Calculated properties

According to DFT-PBE, GaP (pressurized to 8 GPa) has a CBM effective mass of 0.31 m0. Measurements on GaP (zincblende, F-43m) at ambient pressure find an electron mass of 0.35 m_e (X minimum).

According to rev-vdW-DF2, VCl$_3$ in #148 has a calculated density of 2.991 g/cm3, a mean distance to the closest neighbouring atom of 2.368 angstrom, a lattice parameter a of 5.935 angstrom, a c of 17.18 angstrom and a mean distance d$_{avg}$ of the 6 nearest atoms from the V site of 2.368 angstrom. In experiments on it, the density is 2.82 g/cm³ (293 K, pyknometry) and a = 6.012 Å (BiI3 type).